Simulation summary

## Ti3Sn (100) [#139], 4.0 Å thick
optPBE-vdW results
remark: doubtful: it includes the strain energy of another functional's geometry
surface energy: 1.62 J m-2

## TiAl7 [Fm-3m]
PBEsol results
remark: doubtful
θ_D^el: 459.2 K

## MgSnVCl6 [P-31c]
r²SCAN+U results
cell volume per atom: 24.6 Å³ per atom

## Ca3(BO3)2 [R-3c], holes
r²SCAN+SOC results
maximum S²σ/τ at 300 K: 15 ×10¹⁰ W/(m K² s)
maximum S²σ/τ at 600 K: 29 ×10¹⁰ W/(m K² s)
maximum S²σ/τ at 900 K: 34 ×10¹⁰ W/(m K² s)

## Sr3CaIr2O9 [#14]
r2SCAN results
elastic stiffness constant C46: -10.3 GPa

## La2In2Ge [#63]
r2SCAN results
DOS at E_F: 0.45 per eV per atom

## NbPt5Pd2 [#139], neutral Pt vacancy (next to 4 Nb and 8 Pt), 32-atom cell, chemical potentials of the pure elements
OFR2 results
remark: doubtful: it includes the strain energy of another functional's geometry
ΔE_f: 1.33 eV

## Sr2PdIn8 [P4/mmm]
r2SCAN results
DOS at E_F: 0.40 per eV per atom

## MgCo2IrC [#123]
r2SCAN results
reflectivity at 450 nm: 46 %
reflectivity at 550 nm: 56 %
reflectivity at 633 nm: 59 %
reflectivity at 650 nm: 58 %

## LaZnSn2 [#129]
r2SCAN results
cell volume per atom: 26.0 Å³ per atom

## MgIrPdSn (100) [#216], terminated by half a plane of MgSn over IrPd
r2SCAN results
WF: 3.81 eV

## B-Ta2O5 [C2/c], In on Ta's site
r²SCAN with HSE06 band edges results
remark: further charges may be stable
0–0 transition energy for electron capture starting from charge state -1: 3.43 eV
Franck–Condon shift for electron capture at charge -1: 1.44 eV
avg. phonon energy (e⁻ capture at q = -1): 53 meV
Huang–Rhys factor (lower bound) for electron capture in the -1 charge state: 27.3
configuration-coordinate crossing-point barrier for electron capture by the -1 charge state: 0.69 eV
peak photon energy emitted if electron capture by the -1 charge state is radiative: 1.99 eV

## C6H4Br2O2Se [Pc]
CHGNet 0.3.0+D3(BJ) (machine-learned potential) results
remark: without LO-TO splitting
maximum zone-center phonon frequency (no LO-TO splitting): 3036 cm-1

## CrMnGaN [#164]
r2SCAN results
magnitude of C_Q(Mn): 7.10 MHz
highest Mn NQR frequency: 2.01 MHz
Ga-site V_zz: -12.1 ×10²¹ V/m²
electric field gradient asymmetry η at the gallium nucleus: 0.01
magnitude of C_Q(Ga): 49.8 MHz
highest Ga NQR frequency: 24.9 MHz

## Ba5As2O2 [#46]
r²SCAN+rVV10 and r²SCAN results
electron Fröhlich coupling constant: 1.44
polaronic binding energy of a conduction electron: 37 meV
electron polaron mass: 0.41 m_e
mean polar LO phonon energy: 25 meV

## Mg4Ag2Zn [#166]
r2SCAN results
Mg–Ag nearest-neighbor distance: 2.77 Å
Mg–Zn nearest-neighbor distance: 2.86 Å

## amorphous Ti–O (33.3 at.% Ti and 66.7 at.% O), Fe interstitial, site-averaged, E_F at the VBM, referenced to bcc Fe
r2SCAN results
remark: the same calculation in HSE06 failed its lab check; a learned potential made the glass
formation energy of the defect with charge +4: -7.10 eV
formation energy of the defect with charge +3: -6.39 eV
formation energy of the defect with charge +2: -4.56 eV
formation energy of the defect with charge +1: -1.79 eV
formation energy of the defect with charge 0: 1.16 eV

## CaLaPd2Al4 [#38]
r2SCAN results
imaginary part of the interband dielectric function at 3 eV: 10
imaginary part of the interband dielectric function at 5 eV: 6.3

## ScTa4Ru5 [#123]
r2SCAN results
cell volume per atom: 15.9 Å³ per atom

## In8IrO8 [Fm-3m], (110) surface, ending in 2 In over 2 O
r2SCAN results
In surface-atom displacement along the outward normal, referenced to the slab center: -0.30 Å

## Pm-3m SrHg (110)/Fm-3m Cu (100) stack, coincidence cell 3
r²SCAN+rVV10 results
work of separation (WoS): 2.02 J m-2
shortest nearest-neighbor distance across the interface: 2.60 Å
Φ(SrHg) − Φ(Cu): -1.60 eV

## Y4Au3Ge [#25]
r2SCAN results
real part of the relative permittivity at 633 nm: -4.1
imaginary relative permittivity (2nk) at 633 nm: 14

## I-42d CuInSe2 (110)/I-42d CuGaTe2 (110) stack
r²SCAN+rVV10 with dielectric-dependent hybrid r²SCAN band edges results
remark: this method missed its lab check
conduction-band edge of CuInSe2 above that of CuGaTe2: -0.85 eV

## Sr2SiO4 [#139]
PBEsol+D3 results
effective mass of electrons: 0.54 m_e